{"compound": "MgHfZn4", "space_group": "P6/mmm", "system": "(10-10) surface, ending in 2 Zn over MgHf", "method": "r2SCAN", "work function Φ [eV]": 4.45}
{"compound": "monoclinic Zr2Ni6Cu (011) surface", "space_group": "C2/m, no. 12", "system": "without spin polarization", "method": "r2SCAN", "work function Φ [eV]": 4.20}
{"compound": "B2 MnNi (111) surface", "space_group": "Pm-3m, no. 221", "method": "r2SCAN", "work function Φ [eV]": 4.01}
{"compound": "hexagonal CaBi (10-10) surface", "space_group": "P63/mmc, no. 194", "system": "12.6-Å-thick slab", "method": "r2SCAN", "remark": "doubtful", "work function Φ [eV]": 2.88}